Computed values

Compound, Symmetry, Case, Method, Theoretical band gap [eV], experiment
A15 Mo3Ge, -, -, r²SCAN+rVV10, 0.00, "band gap 0 eV (A15, a metal, no gap)"
L12 Pt3Sn, -, -, vdW-DF-C09, 0.00, -
TiZn3Ga3, R-3m, -, HSEsol, 0.00, -
Au3GaSe4, I-42m, -, HSE06, 0.00, -
monoclinic Sr2BiZrO6, No. 14, -, HSE06, 0.00, -
rhombohedral Mo4CoGaSe2S6, No. 160, -, PBEsol+DMFT, 0.31, -
tetragonal ordered Zr2Ta0.5Nb0.5Si2, No. 83, -, HSE06, 0.00, -
hexagonal Gd2OSeF2, No. 176, -, r2SCAN, 2.75, -
AgH2OCl, Pmma, -, HSE06, 2.95, -
LaGd3Cd12, P-6m2, -, HISS, 0.00, -
C20H18, C2, -, HSE06+D3, 3.93, -
half-Heusler ZrCoBi, -, "ε_[110] = -1%, uniaxial", PBEsol+DMFT, 0.82, -